crystal, symmetry, theory, result
cubic Zn3Hf, #221, DFT-LDA, unit cell volume 60.72 Å³; number of formula units Z 1
monoclinic Ti8Si2C3N, #8, HSEsol, unit cell volume (Z = 2) 338.8 Å³
trigonal Ir2NiO6, #150, r²SCAN, unit cell volume 268.4 Å³; number of atoms in the cell 27; volume per atom 9.940 Å³
tetragonal Cu2Cs3I, #123, r²SCAN, unit cell volume 261.7 Å³; number of atoms in the cell 6; volume per atom 43.62 Å³
tetragonal ReK2I4Cl2, #139, GGA-PBE, unit cell volume 677.7 Å³; number of formula units Z 2; volume per atom 37.65 Å³
rhombohedral Ge7S2SeTe4, #160, vdW-DF3-opt1, unit cell volume (hexagonal axes) 1013 Å³; number of formula units Z 3; volume per atom 24.12 Å³
orthorhombic VMo2TiTe8, #25, rev-vdW-DF2, unit cell volume 304.9 Å³; number of formula units Z 1
Bi2O2Te, I4/mmm, PET-OMat-S (machine-learned potential), unit cell volume (10 atoms) 207.8 Å³
cubic Ru6TiScB, #216, PET-MAD-S 1.6 (machine-learned potential), unit cell volume (Z = 4) 498.2 Å³; volume per atom 13.84 Å³
tetragonal Ba4SbTe2Cl, #139, GGA-PBEsol, unit cell volume (16 atoms) 646.0 Å³
CrB-type MoB, -, r²SCAN, unit cell volume 82.52 Å³; number of atoms in the cell 8; volume per atom 10.31 Å³
hexagonal Pd2Si, -, PET-OMat-S (machine-learned potential), unit cell volume 129.7 Å³; number of atoms in the cell 9